First-principles data

Formula & Space group & Functional & Energy separation between the two highest valence bands [eV] \\
\hline
Ga2HfCl6 & P-31m, No. 162 & r²SCAN+rVV10 & 0.74 \\